Computed values

CaIr(BO3)2 [R-3], at 300 K by r2SCAN meta-GGA → third-order anharmonic force in classically sampled thermal configurations as a percent of the harmonic force 14, four-phonon percentage of the total scattering rate of heat-carrying phonons 4, percentage contribution of tunneling to thermal conductivity 2
K<sub>5</sub>Rb<sub>3</sub>Th<sub>2</sub>Se<sub>8</sub> [P1] by DFT (PBEsol) → enthalpy of mixing ΔH<sub>mix</sub> from the C2/m end members K<sub>4</sub>ThSe<sub>4</sub> and Rb<sub>4</sub>ThSe<sub>4</sub> 3.246 meV/atom
TeSe [Fddd] by r2SCAN+rVV10 shifted to the HSE06 gap → theoretical absorption onset relative to the band gap 0.22 eV, photon energy hν at the 10 per micron onset of direct absorption 2.02 eV, direct absorption coefficient at 589 nm 12 per μm, ideal PCE at 0.5 μm absorber thickness (direct transitions only) 26.1 %
C$_{8}$N$_{8}$Ni$_{2}$W [I4/mcm, tetragonal], (101)-oriented surface, outermost layer C, subsurface C (out of CN), N (out of CN) and N by r2SCAN meta-GGA → outward displacement of the outermost C atoms relative to the slab centre -0.94 Å